We ran r²SCAN on CaNiRhAs2 (I-4m2) and found that its density of states at the Fermi energy is 0.75 per eV per atom.